Within PET-OMat-S (machine-learned potential), Fe2PdCu [#156] is found to have a volume of the unit cell of 51.62 Å³ and a number of atoms in the cell of 4.
Within r²SCAN+rVV10, ZnBe2I4Br2 [I-42d] is found to have a volume of the unit cell of 1116 Å³, a number of formula units Z of 4 and a volume per atom of 31.00 Å³.